First-principles data

monoclinic Ba2MgAg2 in No. 12 by r2SCAN meta-GGA (remark: metallic, and in good metals electrons carry most of the heat) => ratio of bulk modulus to shear modulus 2.42, compressional wave velocity 2.69 km s⁻¹, transverse elastic wave velocity vt 1.39 km s⁻¹, vm 1.56 km s⁻¹, θ_Debye 144 K, amorphous limit of the lattice thermal conductivity 0.29 W/(m K)
tetragonal Fe3Rh4Ga in No. 123 by r2SCAN meta-GGA (remark: metallic, and in good metals electrons carry most of the heat) => ratio of bulk modulus to shear modulus 2.50, compressional wave velocity 5.73 km s⁻¹, transverse elastic wave velocity vt 2.93 km s⁻¹, vm 3.28 km s⁻¹, θ_Debye 411 K, amorphous limit of the lattice thermal conductivity 1.1 W/(m K)
tetragonal La4Mg in No. 139 by r2SCAN meta-GGA (remark: metallic, and in good metals electrons carry most of the heat) => ratio of bulk modulus to shear modulus 1.43, compressional wave velocity 3.12 km s⁻¹, transverse elastic wave velocity vt 1.88 km s⁻¹, vm 2.08 km s⁻¹, θ_Debye 188 K, amorphous limit of the lattice thermal conductivity 0.35 W/(m K)
orthorhombic Ba5Ga2N4 in No. 64 by r²SCAN+rVV10 (remark: metallic, and in good metals electrons carry most of the heat) => ratio of bulk modulus to shear modulus 2.27, compressional wave velocity 3.56 km s⁻¹, transverse elastic wave velocity vt 1.88 km s⁻¹, vm 2.10 km s⁻¹, θ_Debye 215 K, amorphous limit of the lattice thermal conductivity 0.48 W/(m K)
orthorhombic Y6Fe2Ga in No. 71 by r2SCAN meta-GGA (remark: metallic, and in good metals electrons carry most of the heat) => ratio of bulk modulus to shear modulus 1.85, compressional wave velocity 4.25 km s⁻¹, transverse elastic wave velocity vt 2.38 km s⁻¹, vm 2.65 km s⁻¹, θ_Debye 268 K, amorphous limit of the lattice thermal conductivity 0.58 W/(m K)
trigonal LiInThBr6 in No. 163 by r²SCAN+rVV10 => ratio of bulk modulus to shear modulus 2.84, compressional wave velocity 2.31 km s⁻¹, transverse elastic wave velocity vt 1.13 km s⁻¹, vm 1.27 km s⁻¹, θ_Debye 116 K, amorphous limit of the lattice thermal conductivity 0.24 W/(m K)
tetragonal BaSr2In2 in No. 127 by r2SCAN meta-GGA (remark: metallic, and in good metals electrons carry most of the heat) => ratio of bulk modulus to shear modulus 2.40, compressional wave velocity 2.81 km s⁻¹, transverse elastic wave velocity vt 1.45 km s⁻¹, vm 1.63 km s⁻¹, θ_Debye 141 K, amorphous limit of the lattice thermal conductivity 0.27 W/(m K)
cubic Ca4Ru6O19 in No. 197 by r2SCAN meta-GGA => ratio of bulk modulus to shear modulus 2.83, compressional wave velocity 5.72 km s⁻¹, transverse elastic wave velocity vt 2.80 km s⁻¹, vm 3.15 km s⁻¹, θ_Debye 400 K, amorphous limit of the lattice thermal conductivity 1.1 W/(m K)